Calculated properties

MgZnSb2 (P42/mmc) was studied in r²SCAN+rVV10, where its unit cell volume equals 256.6 Å³ and its number of formula units Z equals 2.
KAgF3 (Pm-3m) was studied in SevenNet-0 (machine-learned potential), where its unit-cell volume equals 84.47 Å³, its number of atoms in the cell equals 5 and its volume per atom equals 16.89 Å³.
Within MACE-MPA-0 (machine-learned potential), InAgSe2 (P3m1) is found to have a cell volume (Z = 1) of 117.2 Å³ and a volume per atom of 29.29 Å³.
Within r2SCAN, Mn2VLa (P3) is found to have a volume of the unit cell (56 atoms) of 1156 Å³ and a volume per atom of 20.64 Å³.
Within MACE-MPA-0 (machine-learned potential), Ti2TaCo6Al3 (Pmm2) is found to have a unit cell volume of 153.3 Å³ and a number of atoms in the cell of 12.
Within PBEsol, La2CaO4 (Fd-3m) is found to have a cell volume (56 atoms) of 1020 Å³ and a volume per atom of 18.22 Å³.
Al2PAs (R3m) was studied in PBEsol, where its volume of the unit cell (hexagonal axes, 12 atoms) equals 259.9 Å³.
V3NiZn2O8 (C2) was studied in r²SCAN+U, where its conventional cell volume (28 atoms) equals 293.2 Å³.